Calculations on TbNi2P2 (space group I4/mmm) with DFT-r2SCAN yield a shear modulus of 92.8 GPa, a Young's modulus of 233 GPa, a Poisson ratio of 0.25, a density of 8.05 g/cm³, a hydrostatic bulk modulus of 158 GPa and a universal anisotropy index of 0.29.
Calculations on SrN<sub>3</sub>F (space group P2<sub>1</sub>/m, monoclinic) with DFT-HSE06 yield a mean electron mass of 1.20 m_e.